First-principles data

| Crystal | Space group | Case | Functional | Remark | Result |
|---|---|---|---|---|---|
| NiRuTi4 | #123 | - | r²SCAN | - | plasma energy 4.05 eV; r.m.s. Fermi speed 3.50 ×10⁵ m/s; ρ0λ product 11.1 ×10⁻¹⁶ Ω m²; minimum unscreened plasma frequency 2.94 eV; maximum Drude plasma frequency 4.50 eV; electrical resistivity times electron mean free path (ρ·λ) for transport along the best axis 9.13 ×10⁻¹⁶ Ω m² |
| tetragonal NbO4Y | #88 | - | r²SCAN | - | electron–LO-phonon coupling constant αe 5.53; average ħω_LO 67 meV |
| IrRu5W2 | #38 | - | PET-OMAD-S (machine-learned potential) | - | GH 158.7 GPa; Young's modulus (Voigt–Reuss–Hill average) 408.1 GPa; VRH Poisson's ratio 0.286; speed of sound (longitudinal, polycrystalline) 5.775 km/s; transverse elastic wave velocity in the polycrystal 3.161 km/s; Debye temperature from elastic constants 436.2 K |
| Hf3NbCN2 | I4mm | - | SCAN+rVV10 | - | average DOS within approximately ±0.4 eV of the Fermi level 0.401 states/eV per atom |
| BaBiCu | #194 | - | r2SCAN+rVV10 | - | dNN(Cu–Bi) 2.71 angstrom; dNN(Ba–Cu) 3.61 angstrom |
| CoRhV2 | #123 | - | r²SCAN | - | bare Drude plasma energy 5.44 eV; smallest principal Drude plasma energy ħω_p 4.57 eV; lowest plasmon energy 11.51 eV; plasmonic figure of merit −ε′/ε″ at 633 nm 0.09; solar absorptance of an opaque sample 34 %; visible light transmittance of a 10 nm film 11 % |
| AsInTeZn | #160 | - | r2SCAN+rVV10 with the gap of HSE06, with independent particles | - | imaginary refractive index k of the film at 365 nm 1.28; optical constant n of the film at a wavelength of 365 nm 3.30 |
| AsClF3K | #2 | - | r²SCAN | - | magnitude of the As quadrupole coupling constant 177 MHz; highest As NQR frequency 88.9 MHz; zz component of the Cl electric-field-gradient tensor in its principal axis system -3.99 ×10²¹ V/m²; quadrupole asymmetry parameter for chlorine 0.22; magnitude of the Cl quadrupole coupling constant 7.88 MHz; highest Cl NQR frequency 3.97 MHz |
| Tl2GdP2S7 | C2/m | - | r2SCAN+rVV10 shifted to the HSE06 gap | - | photon energy hν at the 1 per micron onset of direct absorption 3.35 eV; calculated excess of the optical onset over the energy gap 0.36 eV; photon energy hν at the 10 per micron onset of direct absorption 3.92 eV; absorption coefficient at 589 nm from direct transitions 0.00 per μm; maximum theoretical PV efficiency for a 0.5-micrometer-thick absorber (direct absorption only) 2.3 % |
| BaSrInWO6 | C2/c | - | HSE | - | size of the largest magnetic moment inside any tungsten atomic sphere 0.41 μB |
| Ta2CTeSe | P3m1 | - | r2SCAN+rVV10 | - | E_form -0.74 eV atom⁻¹ |
| Mo2Nb3Pd | #123 | - | r²SCAN | - | spectral reflectance R(λ) at 450 nm 58 %; spectral reflectance R(λ) at 550 nm 66 %; spectral reflectance R(λ) at 633 nm 67 %; spectral reflectance R(λ) at 650 nm 68 % |
| Mo3Se2Te6Zr | #156 | - | N12 | doubtful: it includes the strain energy of another functional's geometry | E_form -0.52 eV atom⁻¹ |
| NdSF(001) (P4/nmm) covered by BaSnO3(100) (Pm-3m) | - | - | r2SCAN+rVV10 with HSE06 band edges | 4f levels left out | valence band offset of the film with respect to the substrate -0.975 eV; conduction band offset of the film with respect to the substrate -0.445 eV |
| La2S3 | #62 | Mg on the La site, 4c site at fractional coordinates (0.26, 0.25, 0.96), growth optimized for forming this defect | r2SCAN+rVV10 with HSE06 band edges | - | energy of defect formation with the Fermi level at the gap centre 1.53 eV |
| Co3Si | #194 | - | the RPA on formation and cohesion (on r2SCAN's orbitals) | from ferromagnetic hcp Co | RPA-calculated E_form -0.143 eV atom⁻¹ |